compound & space group & method & result \\
\hline
VIrRhCo & P2/m, monoclinic & SevenNet-l3i5 (machine-learned potential) & conventional cell volume 52.43 Å³; number of formula units Z 1 \\
NdGaSb2 & I-42d, tetragonal & r2SCAN & unit cell volume (32 atoms) 859.5 Å³ \\